Calculated properties

formula  symmetry  system  theory  remark  result
(110)-oriented NiCo2Fe4Mn3 surface  No. 47  4.0 Å thin film  PBEsol+DMFT  -  largest screened d-shell local moment in the paramagnetic phase 3.718 Bohr magnetons; maximum instantaneous local moment of a d shell 3.833 Bohr magnetons
Mo3NbSe5Te3  No. 156  -  PBEsol+DMFT  -  largest screened d-shell local moment in the paramagnetic phase 0.281 Bohr magnetons; maximum instantaneous local moment of a d shell 1.776 Bohr magnetons; effective mass enhancement 1.154
Zr2Pt9Sn  P4/mmm  Ni substituting for Pt (site 2 of 4), 1 in 18  PBEsol+DMFT  -  largest screened d-shell local moment in the paramagnetic phase 0.067 Bohr magnetons; maximum instantaneous local moment of a d shell 1.011 Bohr magnetons
SbNiF6  No. 148  1.5 GPa  PBEsol+DMFT  -  largest screened d-shell local moment in the paramagnetic phase 1.899 Bohr magnetons; maximum instantaneous local moment of a d shell 1.931 Bohr magnetons
Zr3TiN4  C2/m  O substituting for N (next to 2 Ti and 4 Zr), 12.5% O  PBEsol+DMFT  -  largest screened d-shell local moment in the paramagnetic phase 0.107 Bohr magnetons; maximum instantaneous local moment of a d shell 1.437 Bohr magnetons
CrBrI2  No. 63  -  PBEsol+DMFT  not the ground state  largest screened d-shell local moment in the paramagnetic phase 3.259 Bohr magnetons; maximum instantaneous local moment of a d shell 3.447 Bohr magnetons
Pb3SnMn2  No. 42  +2.4% (001) biaxial strain  PBEsol+DMFT  -  largest screened d-shell local moment in the paramagnetic phase 3.312 Bohr magnetons; maximum instantaneous local moment of a d shell 3.501 Bohr magnetons
TiSe2  No. 61  -  PBEsol+DMFT  -  largest screened d-shell local moment in the paramagnetic phase 0.062 Bohr magnetons; maximum instantaneous local moment of a d shell 1.491 Bohr magnetons
pyrite-type RuO2  -  -  PBEsol+DMFT  -  largest screened d-shell local moment in the paramagnetic phase 0.539 Bohr magnetons; maximum instantaneous local moment of a d shell 1.677 Bohr magnetons; effective mass enhancement 1.686
Nb4CN2  No. 119  -  PBEsol+DMFT  -  largest screened d-shell local moment in the paramagnetic phase 0.109 Bohr magnetons; maximum instantaneous local moment of a d shell 1.663 Bohr magnetons; effective mass enhancement 1.093
TaNbAs2  Imm2  -  PBEsol+DMFT  -  largest screened d-shell local moment in the paramagnetic phase 0.065 Bohr magnetons; maximum instantaneous local moment of a d shell 1.727 Bohr magnetons
AlMn2Ta  No. 225  -  PBEsol+DMFT  -  largest screened d-shell local moment in the paramagnetic phase 0.899 Bohr magnetons; maximum instantaneous local moment of a d shell 2.074 Bohr magnetons; effective mass enhancement 1.999
PtCo4Ti  No. 216  -1.5% (111) biaxial strain  PBEsol+DMFT  -  largest screened d-shell local moment in the paramagnetic phase 0.622 Bohr magnetons; maximum instantaneous local moment of a d shell 1.609 Bohr magnetons; effective mass enhancement 1.899
Ni2Pt3Co2  No. 8  -  PBEsol+DMFT  -  largest screened d-shell local moment in the paramagnetic phase 1.646 Bohr magnetons; maximum instantaneous local moment of a d shell 1.911 Bohr magnetons
Ba2CoNi3P8  P-4m2  -  PBEsol+DMFT  -  largest screened d-shell local moment in the paramagnetic phase 0.198 Bohr magnetons; maximum instantaneous local moment of a d shell 1.366 Bohr magnetons; effective mass enhancement 1.199
CrLa2MgO6  No. 148  -1.6% (0001) biaxial strain  PBEsol+DMFT  -  largest screened d-shell local moment in the paramagnetic phase 1.943 Bohr magnetons; maximum instantaneous local moment of a d shell 2.283 Bohr magnetons
Co3Sc6AsP2  No. 5  10 GPa  PBEsol+DMFT  -  largest screened d-shell local moment in the paramagnetic phase 0.188 Bohr magnetons; maximum instantaneous local moment of a d shell 1.408 Bohr magnetons; effective mass enhancement 1.236
SrIrNi  Imma  -  PBEsol+DMFT  -  largest screened d-shell local moment in the paramagnetic phase 0.177 Bohr magnetons; maximum instantaneous local moment of a d shell 0.982 Bohr magnetons; effective mass enhancement 1.446
MnZn2PN4  No. 38  -  PBEsol+DMFT  -  largest screened d-shell local moment in the paramagnetic phase 3.912 Bohr magnetons; maximum instantaneous local moment of a d shell 4.019 Bohr magnetons
TiZrHfSe6  No. 156  using the HfZrTiS6 cell parameters  PBEsol+DMFT  -  largest screened d-shell local moment in the paramagnetic phase 0.037 Bohr magnetons; maximum instantaneous local moment of a d shell 1.415 Bohr magnetons; effective mass enhancement 1.022
Al3PdLa3Si2  No. 189  -  PBEsol+DMFT  -  largest screened d-shell local moment in the paramagnetic phase 0.010 Bohr magnetons; maximum instantaneous local moment of a d shell 0.768 Bohr magnetons; effective mass enhancement 1.004
Zn10PdNi  No. 44  under uniaxial strain of +2.25% in the [010] direction, other dimensions fixed  PBEsol+DMFT  -  largest screened d-shell local moment in the paramagnetic phase 0.037 Bohr magnetons; maximum instantaneous local moment of a d shell 0.874 Bohr magnetons; effective mass enhancement 1.055
Ru2Ge3  R-3c  +1% biaxial strain in the (10-10) plane  PBEsol+DMFT  -  largest screened d-shell local moment in the paramagnetic phase 0.000 Bohr magnetons; maximum instantaneous local moment of a d shell 1.422 Bohr magnetons
Ni3In  P63/mmc  -2.4% uniaxial strain along [0001]  PBEsol+DMFT  -  largest screened d-shell local moment in the paramagnetic phase 0.174 Bohr magnetons; maximum instantaneous local moment of a d shell 1.002 Bohr magnetons; effective mass enhancement 1.839